Simulation summary

| crystal | space group | system | functional | remark | formation energy [eV atom⁻¹] | observed |
|---|---|---|---|---|---|---|
| RbBaPdTaO6 | F-43m | - | r2SCAN+rVV10 | - | -2.25 | - |
| HfNb3Fe3RuAl16 | P4mm, No. 99 | - | DFT-r2SCAN | - | -0.40 | - |
| MgCu2SnSe3Te | Cm, No. 8 | - | DFT-HSE06 | - | -0.60 | - |
| B2 MgAg | - | - | SCAN | - | -0.28 | formation enthalpy -37.6 kJ/mol (B2) |
| Mg3(AsO4)2 | P21/c, No. 14 | - | DFT-r2SCAN | - | -2.23 | Mg3(AsO4)2 (phase not stated): formation enthalpy -3092.8 kJ/mol (298 K) |
| Ag2HgGeS3Te | Cm | - | rVV10 | doubtful: it includes the strain energy of another functional's geometry | -0.20 | - |
| Fe2CoPd | Fm-3m, No. 225 | - | DFT-r2SCAN | - | -0.01 | - |
| Ba2PtCu | R3m | - | r2SCAN+rVV10 | - | -0.45 | - |
| Ba19In9N9 | C2/m | - | DFT-r2SCAN | - | -0.63 | - |
| Th11Ru12C18 | I-43m | - | DFT-r2SCAN | - | -0.39 | - |
| Ru2Ge | Immm, No. 71 | - | DFT-r2SCAN | - | 0.08 | - |
| Co2LiSi | Fm-3m | - | BEEF-vdW | - | -0.41 | - |
| CdZn3S3Se | P3m1 | - | DFT (LDA) | - | -0.78 | - |
| Pt6B | Fddd, No. 70 | - | DFT-r2SCAN | - | -0.11 | - |
| SrYSc2GaSiS2 | Pmmn | - | DFT-r2SCAN | - | -1.55 | - |
| Ti3ON | C2/m | - | DFT-r2SCAN | - | -1.94 | - |
| YVO3 | Pnma | - | r2SCAN+U | - | -3.29 | - |
| ordered Cd0.25Zn0.75Se0.5Te0.5 | Pm, No. 6 | - | AM05 | - | -0.41 | - |
| Ta3W3Cr2 | Immm, No. 71 | - | DFT-HSE06 | - | 0.24 | - |
| LaBS3 | P21/m, No. 11 | - | DFT-r2SCAN | - | -1.49 | - |
| Ca3Pt3Ga8 | Immm, No. 71 | - | DFT-r2SCAN | - | -0.72 | - |
| CsTlCaSi4O10 | P-1, No. 2 | - | DFT-PBEsol | - | -2.67 | - |
| BaSrCaFeO6 | F-43m | - | DFT-HSE06 | - | -2.04 | - |
| Li4UO5 | I4/m, No. 87 | - | r2SCAN+U | - | -2.79 | formation enthalpy -2639.4 kJ/mol, or -2.7356 eV/atom (298.15 K, solution calorimetry) |
| CoNi6Rh | P4/mmm, No. 123 | - | DFT-r2SCAN | - | 0.01 | - |
| ScZr2Al | P4/mmm, No. 123 | - | DFT-PBEsol | - | -0.29 | - |
| Ti2PdPb | P4/nmm | - | DFT-r2SCAN | - | -0.24 | - |
| TlWAsO6 | Ima2 | - | DFT-r2SCAN | - | -1.71 | - |
| C8H14Br2N2O2 | P21/c, No. 14 | - | r2SCAN+rVV10 | - | -0.30 | - |
| BiScO2 | P-1, No. 2 | spin-paired calculation | r2SCAN+rVV10 | - | -2.56 | - |
| Ho(TeO3)Cl | Pnma, No. 62 | - | DFT-r2SCAN | - | -2.37 | - |
| MgCu2-type CaAl2 | - | - | DFT-PBEsol | - | -0.34 | formation enthalpy -100 kJ/mol |